{"compound": "Ag3VSe2S2 (201)", "space_group": "Cmm2", "system": "V termination above 2 S and, on the other side, 3 Ag termination above Se", "method": "r2SCAN+rVV10", "surface energy γ̄ (mean of top and bottom surfaces) [J/m^2]": 0.51, "isotropic part of the mean tensile surface stress [N/m]": 0.2}
{"compound": "RbMg(CO3)F (11-20)", "space_group": "P-62m", "system": "2 Rb termination above 2 O and, on the other side, MgF termination above Mg2OF2", "method": "r²SCAN", "surface energy γ̄ (mean of top and bottom surfaces) [J/m^2]": 0.55, "isotropic part of the mean tensile surface stress [N/m]": 1.2}
{"compound": "YNi4Al8 (101)", "space_group": "I4/mmm", "system": "Al termination above Ni2Al2 and, on the other side, Al termination above YNi2Al2", "method": "r²SCAN", "surface energy γ̄ (mean of top and bottom surfaces) [J/m^2]": 1.78, "isotropic part of the mean tensile surface stress [N/m]": 1.2}
{"compound": "Heusler Pd2ZrIn (100)", "system": "2 Pd termination above ZrIn and, on the other side, ZrIn termination above 2 Pd", "method": "r²SCAN", "surface energy γ̄ (mean of top and bottom surfaces) [J/m^2]": 1.74, "isotropic part of the mean tensile surface stress [N/m]": 2.3}
{"compound": "Heusler Rh2MnGe (111)", "space_group": "Fm-3m", "system": "Rh termination above Ge and, on the other side, Mn termination above Rh", "method": "r²SCAN", "surface energy γ̄ (mean of top and bottom surfaces) [J/m^2]": 1.86, "isotropic part of the mean tensile surface stress [N/m]": 3.2}
{"compound": "YRhIn (11-21)", "space_group": "P-62m", "system": "RhIn termination above Y and, on the other side, 2 Rh termination above 2 Y", "method": "r²SCAN", "surface energy γ̄ (mean of top and bottom surfaces) [J/m^2]": 1.16, "isotropic part of the mean tensile surface stress [N/m]": 1.2}
{"compound": "LaRh2Si2N (101)", "space_group": "I4/mmm", "system": "Rh termination above Si and, on the other side, La termination above Rh", "method": "r²SCAN", "surface energy γ̄ (mean of top and bottom surfaces) [J/m^2]": 1.90, "isotropic part of the mean tensile surface stress [N/m]": 0.8}
{"compound": "C15 GdRh2 (311)", "system": "Rh termination above Gd and, on the other side, Gd termination above 3 Rh", "method": "r²SCAN", "surface energy γ̄ (mean of top and bottom surfaces) [J/m^2]": 1.87, "isotropic part of the mean tensile surface stress [N/m]": 2.3}
{"compound": "Ca4As2S", "space_group": "I-42d", "system": "(101) surface, ending in half a plane of As over CaS", "method": "r²SCAN", "surface energy γ̄ (mean of top and bottom surfaces) [J/m^2]": 0.91, "energy of occupied surface states above the valence band maximum [eV]": 0.68, "energy of the lowest unoccupied surface state below the CBM [eV]": 1.09, "isotropic part of the mean tensile surface stress [N/m]": -0.6}
{"compound": "ZrCu4Ag (111)", "space_group": "F-43m", "system": "3 Cu termination above Ag and, on the other side, Zr termination above Cu", "method": "r²SCAN", "surface energy γ̄ (mean of top and bottom surfaces) [J/m^2]": 1.83, "isotropic part of the mean tensile surface stress [N/m]": 1.1}
{"compound": "NiPt2 (101)", "space_group": "I4/mmm", "system": "Pt termination above Pt and, on the other side, Ni termination above Pt", "method": "r²SCAN", "surface energy γ̄ (mean of top and bottom surfaces) [J/m^2]": 2.09, "isotropic part of the mean tensile surface stress [N/m]": 1.9}
{"compound": "Ag2InGaSe4 (101)", "space_group": "I-4", "system": "Ag termination above Se and, on the other side, Se termination above Ga, Se and In", "method": "r2SCAN+rVV10", "surface energy γ̄ (mean of top and bottom surfaces) [J/m^2]": 0.47, "isotropic part of the mean tensile surface stress [N/m]": 0.2}